formula & symmetry & system & theory & transition level above valence band (0/-1) [eV] & transition level below conduction band (0/-1) [eV] \\
\hline
SrCuSbOSe2 & P2_1/m & nitrogen dopant on a selenium site, site 2e at 0.58 0.25 0.71 & hybrid DFT (HSE06) & 0.06 & 1.81 \\